Calculated properties

K2Pt(CN)6 (P-31m), hole carriers
functional: HSE06 + SOC
remark: The holes are so heavy that they may hop rather than move in bands, which the calculation assumes
highest power factor over relaxation time (300 K): 2.2 ×10¹⁰ W/(m K² s)
highest power factor over relaxation time (600 K): 1.3 ×10¹⁰ W/(m K² s)
highest power factor over relaxation time (900 K): 1.2 ×10¹⁰ W/(m K² s)

Bi2Te2O7 (C2/m), conduction-band electrons
functional: HSE06 + SOC
highest power factor over relaxation time (300 K): 15 ×10¹⁰ W/(m K² s)
highest power factor over relaxation time (600 K): 33 ×10¹⁰ W/(m K² s)
highest power factor over relaxation time (900 K): 46 ×10¹⁰ W/(m K² s)